First-principles data

crystal  symmetry  system  functional  remark  result  experimental value
AgCuInGaTe4  I-4  -  r2SCAN with spin–orbit coupling  The undoped crystal's own electrons and holes change the coefficient by 10 μV/K or more up to 10¹⁸ per cm³ at 600 K and up to 10¹⁹ at 900 K, and the second set's often at heavier doping and lower temperature too. Those values, of which some even have their sign reversed, hang on the gap, and on giving electrons and holes the same relaxation time. r2SCAN usually makes a gap too narrow. HSE06 gives these bands a gap of 0.90 eV  undoped electrical conductivity over relaxation time along the a axis at 300 K 0.00021 ×10¹⁸ per Ω m s; undoped electrical conductivity over relaxation time along the a axis at 600 K 0.039 ×10¹⁸ per Ω m s; undoped electrical conductivity over relaxation time along the a axis at 900 K 0.27 ×10¹⁸ per Ω m s; intrinsic c-axis conductivity normalised by the relaxation time τ at 300 K 0.00022 ×10¹⁸ per Ω m s; intrinsic c-axis conductivity normalised by the relaxation time τ at 600 K 0.039 ×10¹⁸ per Ω m s; intrinsic c-axis conductivity normalised by the relaxation time τ at 900 K 0.26 ×10¹⁸ per Ω m s  -
LiCeSn2Br8  P2/m  -  r2SCAN+U  -  calculated energy band gap 2.1 eV  -
CuAu-type InGaAs2  -  pair made of Ga-site Be and In-site Si, ordered alloy structure  HSE06  -  defect magnetic moment μ in the q = 0 state 0 μ_B  -
As2Se3  Pnma  -  TASK  -  calculated energy band gap 1.3 eV  As2Se3 (amorphous): optical gap = 1.76 eV (Tauc plot)
Sn2P  Cmcm  -  r2SCAN  -  interband ε_2 at 3 eV 13; interband ε_2 at 5 eV 4.6  -
CdZn7Se8  F-43m  -  r2SCAN  -  Fröhlich α for holes 0.93; electron Fröhlich coupling constant 0.39  -
Sc4C2F3  P-3m1  -  r2SCAN+D3(BJ)  -  DOS within ~0.2 eV of E_F 0.300 states/eV per atom  -
Im-3m tungsten(100)/I4/mmm OsAl2(001) junction  -  -  r2SCAN+rVV10  -  minimum atom–atom distance between film and substrate 2.75 Å; interface dipole potential step ΔV 0.566 eV  -